{"formula": "Ca3MoN3", "sg": "Cmcm", "xc": "r²SCAN", "rms displacement u_rms of Ca along [100] at T = 298 K [Å]": 0.080, "root-mean-square displacement of calcium atoms along b at 298 K [Å]": 0.084, "rms vibrational amplitude of calcium in the c direction at 298 K [Å]": 0.079, "rms displacement u_rms of Mo along [100] at T = 298 K [Å]": 0.064, "root-mean-square displacement of molybdenum atoms along b at 298 K [Å]": 0.064, "rms vibrational amplitude of molybdenum in the c direction at 298 K [Å]": 0.066}
{"formula": "BaO6PbTi2", "sg": "Amm2", "xc": "the study of doping limits (r2SCAN, against HSE06's band edges)", "n-type Fermi-level pinning position below the conduction band edge [eV]": 0.53, "E_pin(p-type) − E_VBM [eV]": 0.53}
{"formula": "ZrIr3B4", "sg": "P63/m", "xc": "r²SCAN", "colour parameter L*": 75, "a* value": -2, "b* value": 3, "C*_ab": 3}
{"formula": "ordered CdSn0.5Si0.5P2", "sg": "I-4", "xc": "PET-OMAD-S (machine-learned potential)", "formation energy per atom [eV atom⁻¹]": -0.1}
{"formula": "C4H3N5O3", "sg": "P21/c", "xc": "r2SCAN+rVV10", "conduction-band effective mass [mₑ]": 8.40}
{"formula": "Fe3ZnGe", "sg": "R-3m", "xc": "r²SCAN", "D_calc [g/cc]": 7.44}
{"formula": "CsH5N2", "sg": "Pnma", "case": "self-localized hole", "xc": "r²SCAN", "polaron binding energy [eV]": 0.73, "energy level above the valence band maximum [eV]": 1.66, "distortion energy E_dist [eV]": 0.93, "hopping barrier [eV]": 0.06}
{"formula": "MgO12Pb4Ti2W", "sg": "I4/mmm", "xc": "HSE", "calculated E_g (with SOC) [eV]": 3.05}
{"formula": "C4H15N9O12", "sg": "P-1", "xc": "r2SCAN+rVV10", "distance to the convex hull [meV per atom]": 583, "cohesion energy [eV atom⁻¹]": 3.88, "D_calc [g/cc]": 1.87}
{"formula": "CdCu2GeS3Se", "sg": "Cm", "case": "Fe_Cu, in the growth that favours it most", "xc": "r2SCAN with HSE06 band edges", "remark": "further charges may be stable", "defect formation energy of the +1 charge state for E_F at the valence band edge [eV]": -0.23, "defect formation energy of the 0 charge state for E_F at the valence band edge [eV]": 0.87, "defect formation energy of the -1 charge state for E_F at the valence band edge [eV]": 3.03}
{"formula": "ordered Ga0.75Al0.25Se0.625S0.375", "sg": "P3m1", "case": "at 1 GPa", "xc": "HSE06+D3", "average volume per atom [Å3/atom]": 23}
{"formula": "Zn2Co", "sg": "C2/m", "xc": "PET-OMat-S (machine-learned potential)", "formation energy per atom [eV atom⁻¹]": 0.0}